tetragonal Nb2Ni3RhAl6 (I4mm)
functional: SG4
cell volume (Z = 2): 324.7 Å³
volume per atom: 13.53 Å³

Ba4TeSeH4 (Cmmm)
functional: PET-MAD-S 1.6+D3(BJ) (machine-learned potential)
conventional cell volume (Z = 2): 502.9 Å³
volume per atom: 25.15 Å³

Zr7C6 (R-3)
functional: DFT-r2SCAN
volume of the unit cell (hexagonal axes, Z = 3): 551.9 Å³

SnGe (F-43m)
functional: DFT-r2SCAN
cell volume V: 230.2 Å³
number of formula units Z: 4
volume per atom: 28.78 Å³

cubic Dy4FeCd (F-43m)
functional: DFT-PBE
unit cell volume (96 atoms): 2415 Å³

Nb2CrMn (Fm-3m)
functional: AM05
unit-cell volume (Z = 4): 224.6 Å³

monoclinic K2Li2HfSe4 (C2/m)
functional: SCAN
cell volume (18 atoms): 431.3 Å³

LuInF6 (Fm-3m)
functional: DFT-r2SCAN
unit cell volume (32 atoms): 593.0 Å³

orthorhombic VSn2 (Fddd)
functional: SevenNet-l3i5 (machine-learned potential)
volume of the conventional unit cell (48 atoms): 986.6 Å³
volume per atom: 20.55 Å³

monoclinic BaY4Ge3Si2O17 (P21/m)
functional: DFT-HSE06
unit cell volume: 757.6 Å³
number of atoms in the cell: 54
volume per atom: 14.03 Å³

tetragonal SrO2 (I4/mmm)
functional: r2SCAN+D4
cell volume (Z = 2): 82.86 Å³
volume per atom: 13.81 Å³

Ce3Al (Pm-3m)
functional: DFT-r2SCAN
cell volume V (Z = 1): 106.6 Å³

monoclinic CuSn2GaO4 (C2/m)
functional: r2SCAN+D3(BJ)-ATM
unit cell volume (16 atoms): 220.8 Å³

cubic Hf4CN3 (Pm-3m)
functional: DFT-PBE
unit cell volume (8 atoms): 94.94 Å³
volume per atom: 11.87 Å³

BaPd3O6 (C2/m)
functional: r2SCAN+rVV10
volume of the conventional unit cell: 303.2 Å³
number of formula units Z: 2

SrCoP (P63/mmc)
functional: DFT-r2SCAN
conventional cell volume: 124.2 Å³
number of formula units Z: 2
volume per atom: 20.70 Å³

cubic MgCr2O4 (Fd-3m)
functional: rigid-ion Morse (force field)
remark: not the ground state
volume of the conventional unit cell: 591.0 Å³
number of atoms in the cell: 56

NiUCl6 (C2/m)
functional: r2SCAN+U+rVV10
cell volume: 403.8 Å³
number of atoms in the cell: 16

zircon-type LuAsO4
functional: DFT-r2SCAN
cell volume V: 304.5 Å³
number of atoms in the cell: 24

cubic Cs2InSbBr6 (Fm-3m)
functional: DFT-r2SCAN
unit cell volume: 1590 Å³
number of atoms in the cell: 40
volume per atom: 39.74 Å³

rhombohedral ZnSnBr6 (R-3)
functional: DFT-PBEsol
unit cell volume (hexagonal axes): 655.7 Å³
number of atoms in the cell: 24
volume per atom: 27.32 Å³

tetragonal HfZnGa2 (P4/mmm)
functional: DFT (LDA)
volume of the unit cell (4 atoms): 61.65 Å³

CuYSn (P63mc)
functional: OFR2
conventional cell volume (6 atoms): 125.8 Å³
volume per atom: 20.97 Å³

rhombohedral WCr4Mo2 (R-3m)
functional: DFT-PBEsol
volume of the conventional unit cell (hexagonal axes, 21 atoms): 274.6 Å³

rhombohedral Ge3Si (R-3)
functional: DFT-r2SCAN
unit-cell volume (hexagonal axes): 488.4 Å³
number of formula units Z: 6

cubic CsHgCl3 (Pm-3m)
functional: M06-SX
volume of the unit cell: 151.9 Å³
number of formula units Z: 1

triclinic Ge3MoN3 (P-1)
functional: DFT-r2SCAN
cell volume (56 atoms): 784.0 Å³

hexagonal Hf2BBi (P-6m2)
functional: r2SCAN+rVV10
volume of the unit cell: 78.20 Å³
number of atoms in the cell: 4

CuAu-ordered Ga0.5In0.5P (P-4m2)
functional: PBEsol+D3(BJ)
conventional cell volume (4 atoms): 89.13 Å³

HfMg (P4/nmm)
functional: DFT-HSE06
unit cell volume (Z = 2): 91.18 Å³
volume per atom: 22.80 Å³

VIrPd (P63/mmc)
functional: DFT-HSE06
unit-cell volume: 83.22 Å³
number of atoms in the cell: 6
volume per atom: 13.87 Å³

monoclinic Sc2SeS2 (Pm)
functional: r2SCAN+D3(BJ)-ATM
cell volume (10 atoms): 225.4 Å³
volume per atom: 22.54 Å³